Simulation summary

r2SCAN with spin–orbit coupling gives holes in double perovskite SmBa2SbO6 a maximum S²σ/τ at 300 K of 34 ×10¹⁰ W/(m K² s), a maximum S²σ/τ at 600 K of 59 ×10¹⁰ W/(m K² s) and a maximum S²σ/τ at 900 K of 71 ×10¹⁰ W/(m K² s).
r2SCAN+rVV10 gives C13H9Cu2IN4 [P21/m] a Cu-site Vzz of 11.6 ×10²¹ V/m², a η of the EFG at Cu of 0.98, a magnitude of the Cu quadrupole coupling constant of 61.6 MHz, a highest zero-field quadrupole resonance frequency of the Cu nuclei of 35.4 MHz, an I-site Vzz of -16.5 ×10²¹ V/m² and a η of the EFG at I of 0.88.
HSE06 predicts that Ru2LaSiP [I4mm] (cell parameters taken from SrRu2SiP) has a calculated bandgap energy of 0.00 eV.
r2SCAN+U+rVV10 shifted to the HSE06 gap gives Co2BaCsBr8 [P-1] a zero-frequency electronic refractive index of 1.94, a high-frequency dielectric constant ε∞ of 3.76, a real refractive index (589 nm) of 1.88, an optical birefringence (λ → ∞) of 0.230, a birefringence value (Δn) at λ = 589 nm of 0.550 and a lowest photon energy with direct absorption coefficient α_dir ≥ 1 μm⁻¹ of 1.15 eV.
r²SCAN gives the (010) surface of Al3GaLiP3S2 [Cmc2_1] a surface ionization energy of 5.41 eV.
r2SCAN with spin–orbit coupling gives electrons in CuBS2 [I-42d] a maximum S²σ/τ at 300 K of 11 ×10¹⁰ W/(m K² s), a maximum S²σ/τ at 600 K of 34 ×10¹⁰ W/(m K² s) and a maximum S²σ/τ at 900 K of 59 ×10¹⁰ W/(m K² s).
r²SCAN gives NbZrO4 [C2/m] a magnitude of the Nb quadrupole coupling constant of 76.7 MHz and a highest zero-field quadrupole resonance frequency of the Nb nuclei of 12.1 MHz.
GGA-PBEsol gives TlKO2 [R3m] a formation energy of -1.10 eV per atom.